Computed values

| crystal | symmetry | functional | result |
|---|---|---|---|
| NaCd2InS4 | I-42m, no. 121 | LDA | unit cell volume (16 atoms) 395.2 Å³ |
| Ba2ZrSnO6 | P4/mmm, no. 123 | PBEsol | unit cell volume 143.1 Å³; number of atoms in the cell 10 |
| HfZrO4 | I-4m2, no. 119 | r2SCAN | unit cell volume 510.5 Å³; number of atoms in the cell 36 |
| Mn3O2F2 | C2, no. 5 | r2SCAN+U | unit cell volume (14 atoms) 178.4 Å³; volume per atom 12.74 Å³ |
| Mg2AgAl | P63/mmc, no. 194 | PET-OMat-S (machine-learned potential) | unit cell volume (Z = 2) 156.2 Å³; volume per atom 19.52 Å³ |
| ZrSiS4 | I41/a, no. 88 | SevenNet-l3i5 (machine-learned potential) | unit cell volume 462.9 Å³; number of formula units Z 4 |
| Au2AgNiIn2 | P-4m2, no. 115 | PBEsol | unit cell volume (Z = 1) 119.8 Å³ |
| LiYPtSi | F-43m, no. 216 | LDA | unit cell volume 254.3 Å³; number of atoms in the cell 16 |
| RbK(O2)3 | C2/m, no. 12 | r2SCAN | unit cell volume 286.4 Å³; number of formula units Z 2 |
| Au9CuAg2 | Cmmm, no. 65 | PET-OMat-S (machine-learned potential) | unit cell volume 418.2 Å³; number of atoms in the cell 24; volume per atom 17.43 Å³ |
| Pb2CdS3 | Immm, no. 71 | SevenNet-l3i5 (machine-learned potential) | unit cell volume 299.3 Å³; number of formula units Z 2; volume per atom 24.94 Å³ |
| XeF2 | I4/mmm, no. 139 | r2SCAN+D3(BJ) | unit cell volume (Z = 2) 125.4 Å³ |
| Ca2ZnGe3 | P63/mmc, no. 194 | r2SCAN | unit cell volume (Z = 2) 266.9 Å³ |
| TlF | Pm-3m, no. 221 | PBEsol | unit cell volume (Z = 1) 36.80 Å³ |
| In2AlN3 | Cmc21, no. 36 | PET-OMAD-S+D3(BJ) (machine-learned potential) | unit cell volume (Z = 4) 319.9 Å³; volume per atom 13.33 Å³ |
| TaNbCo2Al4 | P-4m2, no. 115 | PET-OMat-S (machine-learned potential) | unit cell volume 117.6 Å³; number of formula units Z 1 |
| WN | P63/mmc | PBEsol | unit cell volume (Z = 2) 39.87 Å³ |
| Zr4AlSn | P-6m2, no. 187 | PET-OMAD-S (machine-learned potential) | unit cell volume (Z = 1) 124.3 Å³ |
| CuAlCl4 | P-42c, no. 112 | optB86b-vdW | unit cell volume 283.7 Å³; number of atoms in the cell 12 |
| TaVC2 | P-6m2, no. 187 | r2SCAN | unit cell volume 41.64 Å³; number of formula units Z 1; volume per atom 10.41 Å³ |
| NaCl-type AlP | - | PBEsol | unit cell volume (8 atoms) 127.7 Å³; volume per atom 15.96 Å³ |
| Sn4Pb2S3Te3 | P3m1, no. 156 | PBEsol | unit cell volume 334.0 Å³; number of atoms in the cell 12 |
| GeAs4Se7 | P-3m1, no. 164 | r2SCAN+rVV10 | unit cell volume (Z = 1) 274.6 Å³ |
| SrPbO2 | Pmc21, no. 26 | SCAN+rVV10 | unit cell volume 139.7 Å³; number of atoms in the cell 8; volume per atom 17.46 Å³ |
| NiV11O18 | P1, no. 1 | r2SCAN+U | unit cell volume 302.7 Å³; number of atoms in the cell 30; volume per atom 10.09 Å³ |
| SrMg2Hf2O7 | I4/mmm | r2SCAN | unit cell volume 298.1 Å³; number of atoms in the cell 24 |
| SrCa2In2As4 | C2/m, no. 12 | SOGGA11 | unit cell volume 555.7 Å³; number of atoms in the cell 18 |
| NbTi | Pm-3m, no. 221 | PET-OMat-S (machine-learned potential) | unit cell volume (Z = 1) 35.05 Å³ |
| KFeO2 | P41212, no. 92 | r2SCAN+U | unit cell volume 258.6 Å³; number of formula units Z 4 |
| Cd3ZnTe2Se2 | Amm2, no. 38 | r2SCAN | unit cell volume (16 atoms) 484.9 Å³ |
| Li8PbO6 | R-3, no. 148 | PBEsol | unit cell volume (hexagonal axes) 415.1 Å³; number of atoms in the cell 45; volume per atom 9.224 Å³ |
| Ir8PdPt | P4/m, no. 83 | HSE06 | unit cell volume (10 atoms) 141.5 Å³ |